compound  symmetry  functional  remark  result
Sr₂Co₃Ag₄  Fmmm  MS-B86bl  not the ground state  magnetic moment 4.39 μB per formula unit
CsAgTe  P4/nmm  r2SCAN meta-GGA  -  magnetic moment per formula unit 0.00 μB